Q: What does r²SCAN give for monoclinic Ca2NiGe2 [C2/m]?
A: The V/N is 20.7 Å^3/atom.